Computed values

## Pb₃Sn₂S₅ (space group R3̄m)
DFT-PBEsol results
unit cell volume (hexagonal axes): 745.9 Å³
number of atoms in the cell: 30

## TlSbO₃ (space group R3̄)
CHGNet 0.3.0 (machine-learned potential) results
cell volume (hexagonal axes): 517.5 Å³
number of atoms in the cell: 30

## CaCo₅ (space group P6/mmm)
DFT-r2SCAN results
volume of the unit cell: 84.28 Å³
number of atoms in the cell: 6
volume per atom: 14.05 Å³

## PdAuAg2Si6 (space group P2)
DFT-r2SCAN results
volume of the conventional unit cell: 168.9 Å³
number of atoms in the cell: 10